Computed values

## orthorhombic V2MnGa (Immm, no. 71)
r2SCAN meta-GGA results
plasma frequency: 3.31 eV
rms Fermi velocity: 2.51 ×10⁵ m/s
resistivity times mean free path: 12.2 ×10⁻¹⁶ Ω m²
lowest plasma frequency: 2.39 eV
highest plasma frequency: 4.09 eV
resistivity times mean free path along best axis: 8.24 ×10⁻¹⁶ Ω m²

## tetragonal ZrNbC2 (P4/mmm, no. 123)
r2SCAN meta-GGA results
volume: 12.1 Å³/atom

## triclinic RbKSiOSeS (P-1, no. 2)
r2SCAN+rVV10 results
hole mass (at 26° from [1−10]): 1.3 m_e
hole mass (at 11° from [10−1]): 5.6 m_e
hole mass (at 10° from [111]): 28 m_e

## monoclinic Mg2Ru3O8 (C2/m, no. 12), (111) face
r2SCAN meta-GGA results
remark: may be polar
surface energy: 1.12 J/m2

## orthorhombic Fe14CoAl (Cmmm, no. 65)
r2SCAN meta-GGA results
states at the Fermi level per eV per atom of its element (Fe 3d): 0.44
states at the Fermi level per eV per atom of its element (Co 3d): 0.18
states at the Fermi level per eV per atom of its element (Al 3p): 0.22

## Li2LaNi (Cmcm)
PET-OMat-S (machine-learned potential) results
remark: doubtful: it relaxed to a cell whose proportions differ from the given one's by over 8%
volume: 20.3 Å³/atom

## B2 HoRh(110)/cubic TiNiSn(110) junction
r2SCAN+rVV10 results
shortest distance across: 2.57 Å
interface dipole: -0.633 eV

## triclinic NaHg2InBr4 (P1, no. 1)
r2SCAN+rVV10 shifted to the HSE06 gap results
onset of direct absorption at 1 per μm: 3.30 eV
theoretical onset above band gap: 0.46 eV
onset of direct absorption at 10 per μm: 3.81 eV
direct absorption at 589 nm: 0.00 per μm
efficiency of an ideal solar cell 0.5 μm thick by direct absorption: 2.8 %

## monoclinic LaCuS2 (P21/c, no. 14)
r2SCAN meta-GGA results
electron mass (along b): 0.50 m_e
electron mass (at 26° from the normal to the ab plane): 0.60 m_e
electron mass (at 26° from a): 1.8 m_e

## AgCu2InBi2 (P-4m2)
DFT (PBEsol) results
volume: 21.7 Å³/atom

## cubic Hf6Pt7Al16 (Fm-3m, no. 225)
r2SCAN meta-GGA results
elastic constant (C11): 257 GPa
elastic constant (C12): 113 GPa
elastic constant (C44): 106 GPa

## half-Heusler VRuSb (F-43m)
r2SCAN meta-GGA results
mean Bader charge (V): 1.12 e
mean Bader charge (Ru): -1.10 e
mean Bader charge (Sb): -0.02 e